Calculated properties

## B2 TiZn (space group Pm-3m)
GGA-PBE results
conventional cell volume: 31.00 Å³
number of formula units Z: 1

## BeLi2Br4 (space group I-42m)
r2SCAN+SOC results
cell volume (Z = 2): 368.4 Å³

## rock-salt InN
GGA-PBE results
cell volume V: 103.7 Å³
number of formula units Z: 4
volume per atom: 12.96 Å³

## NaAgS (space group P4/nmm)
MACE-MPA-0 (machine-learned potential) results
unit-cell volume: 121.5 Å³
number of formula units Z: 2

## Cs3(NO2)2(N3) (space group Imm2)
HSE results
cell volume: 632.4 Å³
number of atoms in the cell: 24

## HgZnSSe (space group P2221)
r²SCAN results
unit-cell volume: 193.6 Å³
number of formula units Z: 2
volume per atom: 24.20 Å³

## Sn4Ga2S (space group C2/m)
r²SCAN results
volume of the conventional unit cell: 334.8 Å³
number of atoms in the cell: 14

## SbClF2 (space group P21/m)
r2SCAN+D3 results
volume of the unit cell (8 atoms): 161.8 Å³
volume per atom: 20.22 Å³

## Ga3Al5Sb7As (space group R3m)
GGA-PBEsol results
unit cell volume (hexagonal axes): 1356 Å³
number of atoms in the cell: 48

## Tm8Ir3Au5 (space group Pm-3m)
r²SCAN results
volume of the unit cell: 330.2 Å³
number of formula units Z: 1

## Rb2I3BrF2 (space group I4mm)
GGA-PBEsol results
unit cell volume: 535.8 Å³
number of atoms in the cell: 16
volume per atom: 33.49 Å³

## K2Na3LiNi2O4 (space group C222)
GGA-PBEsol results
unit cell volume: 365.6 Å³
number of formula units Z: 2

## Bi3S4 (space group C2/m)
rev-vdW-DF2 results
unit cell volume: 366.6 Å³
number of formula units Z: 2

## Mg5CdO6 (space group P2/m)
r²SCAN results
cell volume: 119.6 Å³
number of atoms in the cell: 12

## Fe2Co3In (space group C2/m)
GGA-PBEsol results
unit cell volume: 146.4 Å³
number of formula units Z: 2
volume per atom: 12.20 Å³

## Na6MnCl8 (space group Fm-3m)
GGA-PBE results
unit cell volume: 1456 Å³
number of formula units Z: 4

## CsScMnBr6 (space group P312)
GGA-PBEsol results
unit cell volume: 326.9 Å³
number of formula units Z: 1

## NbW2Mo (space group Fm-3m)
r²SCAN results
volume of the unit cell: 260.0 Å³
number of formula units Z: 4

## Sr3Al2O6 (space group I4/mmm)
r²SCAN results
unit-cell volume: 283.6 Å³
number of formula units Z: 2

## Y5Rh2In (space group I4/mcm)
r²SCAN results
cell volume V: 819.2 Å³
number of formula units Z: 4
volume per atom: 25.60 Å³

## TaNb3Cr8 (space group P3m1)
GGA-PBEsol results
cell volume: 162.2 Å³
number of atoms in the cell: 12

## VRu3 (space group Pm-3m)
SCAN results
unit-cell volume: 52.51 Å³
number of formula units Z: 1

## Sc4Te3I2 (space group P-3m1)
vdW-DF-cx results
conventional cell volume (9 atoms): 247.3 Å³

## Ac2BiO3Br3 (space group P21/m)
r²SCAN results
conventional cell volume: 414.7 Å³
number of atoms in the cell: 18
volume per atom: 23.04 Å³